Calculated properties

We ran PBEsol, with the gap widened to HSE06's on rock-salt strontium polonide and found that its high-frequency dielectric constant with the band gap corrected to the HSE06 value is 6.2 and its static relative permittivity ε_r with the bandgap opened to match HSE06 is 12.5.

We ran PBEsol, with the gap widened to HSE06's on O3-NaScO2 (R-3m) and found that its high-frequency dielectric constant with the band gap corrected to the HSE06 value is 3.4 and its static relative permittivity ε_r with the bandgap opened to match HSE06 is 16.2.

We ran PBEsol, with the gap widened to HSE06's on NaBaHgBi (F4̄3m) (carriers: holes) and found that its high-frequency dielectric constant with the band gap corrected to the HSE06 value is 22.7 and its static relative permittivity ε_r with the bandgap opened to match HSE06 is 37.9.